{"formula": "CaAu₂Ge", "sg": "Pnma, no. 62", "xc": "r2SCAN meta-GGA", "L* value": 73, "a* (CIELAB colour)": 0.00, "CIELAB yellow-blue coordinate b*": -8, "chroma in the CIE L*a*b* colour space": 8}
{"formula": "Mg₃Co₂Ru (0001) surface", "sg": "P3̄m1, no. 164", "xc": "GGA-PBEsol", "workfunction [eV]": 3.41}